First-principles data

Q: What does N12 give for Sc2In3YN6 (P3m1) (remark: doubtful)?
A: The harmonic mean of the directional hole effective masses is 0.462 m₀.

Task: estimate the r²SCAN+rVV10 result for C6H12N5NaO5 (P-1).
Answer: elastic stiffness constant C$_{45}$ 2.3 GPa, elastic stiffness constant C$_{46}$ -0.6 GPa and elastic stiffness constant C$_{56}$ -4.2 GPa

Q: What does r²SCAN+rVV10 give for Bi$_2$MnSe$_4$ (Fd$\bar{3}$m, no. 227)?
A: The bismuth electric field gradient (V$_{zz}$) is -4.18 ×10²¹ V/m², the EFG asymmetry parameter η at the Bi site is 0.00, the magnitude of e²qQ/h at the Bi site is 42.6 MHz, the highest-frequency Bi NQR line is 7.10 MHz, the manganese electric field gradient (V$_{zz}$) is 0.00 ×10²¹ V/m² and the selenium electric field gradient (V$_{zz}$) is 5.58 ×10²¹ V/m².

Q: What does DFT (r2SCAN) give for Pd$_4$PtAg$_5$ (P$\bar{1}$, no. 2) (remark: metallic, and in good metals electrons carry most of the heat)?
A: The Pugh's ratio B/G is 3.23, the longitudinal wave speed c$_L$ is 4.14 km/s, the speed of sound (transverse waves) is 1.94 km/s, the average sound velocity is 2.18 km/s, the Debye characteristic temperature is 258 K and the minimum lattice thermal conductivity κ$_{min}$ is 0.70 W m⁻¹ K⁻¹.

Q: What does r²SCAN+D4 give for Li$_3$H$_3$N$_2$ (Pm, no. 6)?
A: The wavenumber of the lowest-lying optical phonon at the Brillouin zone centre (negative if imaginary) is -189.6 1/cm, the mean high-frequency relative permittivity is 3.087 and the static refractive index n(0) averaged over directions is 1.757.

Task: estimate the DFT (r2SCAN) result for CsK$_2$CdH$_5$ (I4/mcm, no. 140).
Answer: m$_h$ (∥ ab) 3.3 m₀ and hole effective mass along the c axis 0.62 m₀

When the interface of SiC with GaN is measured, the valence band offset is 1.02 eV (in size, on 6H-SiC, type-II).
Task: estimate the hybrid DFT (HSE06) result for F-43m SiC(110) on F-43m GaN(110).
Answer: VBO (SiC relative to GaN) 0.72 eV

Task: estimate the DFT (r2SCAN) result for Ta$_3$GeC (Cmcm, no. 63).
Answer: avg. Bader vol. (Ta) 14.3 Å3, avg. Bader vol. (Ge) 18.4 Å3 and avg. Bader vol. (C) 11.3 Å3

Task: estimate the r²SCAN+rVV10 result for SrLaAuTe$_3$ (Cmcm, no. 63).
Answer: magnitude of e²qQ/h at the La site 11.3 MHz and highest-frequency La NQR line 2.25 MHz

Task: estimate the PBEsol+D3(BJ) result for HgZn$_4$Se$_4$Te (Imm2, no. 44) (remark: doubtful).
Answer: harmonic mean of the directional hole effective masses 0.505 m₀

Task: estimate the G0W0 from r²SCAN (with r²SCAN's spin-orbit coupling added) result for As$_7$Cl$_3$ (P$\bar{3}$, no. 147).
Answer: computed G0W0+SOC direct band gap 1.89 eV and computed G0W0+SOC direct–fundamental gap difference 0.43 eV

Task: estimate the an independent-particle absorption spectrum (r²SCAN, shifted to HSE06's gap) result for In$_2$Se$_5$ (C2/m, no. 12).
Answer: computed absorption onset relative to the band gap 0.36 eV, 589 nm birefringence 2.109 and RI at 589 nm 4.28